Q: What does PBE give for GaSc<sub>2</sub>YN<sub>4</sub> (I4/mmm)?
A: The unit cell volume is 193.8 Å³, the number of formula units Z is 2 and the volume per atom is 12.12 Å³.

Q: What does SevenNet-l3i5+D3(BJ) (machine-learned potential) give for ordered Al<sub>2</sub>S<sub>2</sub>Te<sub>0.5</sub>Se<sub>0.5</sub> (Cm)?
A: The unit cell volume (20 atoms) is 433.2 Å³.

Q: What does r2SCAN give for lithium metaniobate (P4mm)?
A: The unit cell volume (5 atoms) is 62.56 Å³.

Task: estimate the HSE06 result for GaNiTa (F-43m).
Answer: unit cell volume 184.8 Å³ and number of atoms in the cell 12

Task: estimate the r2SCAN+rVV10 result for CdCsAsCl<sub>6</sub> (P312).
Answer: unit cell volume 294.3 Å³ and number of formula units Z 1

Task: estimate the PET-OMAD-S (machine-learned potential) result for half-Heusler titanium cobalt antimonide.
Answer: unit cell volume 196.9 Å³ and number of atoms in the cell 12

Task: estimate the LDA result for yttrium hypocarbide (R-3m).
Answer: unit cell volume (hexagonal axes) 194.8 Å³, number of formula units Z 3 and volume per atom 21.65 Å³

Task: estimate the PBEsol result for 4H-Ag (P63/mmc).
Answer: unit cell volume 66.67 Å³, number of atoms in the cell 4 and volume per atom 16.67 Å³

Q: What does r2SCAN give for MoPdGa (P-6m2)?
A: The unit cell volume (Z = 1) is 44.84 Å³.

Task: estimate the PBEsol result for Pt<sub>3</sub>V<sub>5</sub> (P-4m2).
Answer: unit cell volume (Z = 1) 109.8 Å³

Task: estimate the r2SCAN result for YLa<sub>7</sub>O<sub>12</sub> (Pm).
Answer: unit cell volume 309.1 Å³ and number of atoms in the cell 20

Q: What does PBEsol give for TaCoSi (F-43m)?
A: The unit cell volume is 172.9 Å³ and the number of formula units Z is 4.

Task: estimate the r2SCAN result for SnNi<sub>3</sub> (Pmmn).
Answer: unit cell volume (8 atoms) 100.3 Å³

Task: estimate the LDA result for cadmium(II) selenide (P4<sub>2</sub>/mnm).
Answer: unit cell volume (8 atoms) 226.7 Å³

Q: What does PBE give for In2NAs (P-4m2)?
A: The unit cell volume is 87.69 Å³ and the number of atoms in the cell is 4.

Q: What does r2SCAN give for PdLiNaSe<sub>2</sub> (Cmc2<sub>1</sub>)?
A: The unit cell volume (Z = 4) is 407.0 Å³ and the volume per atom is 20.35 Å³.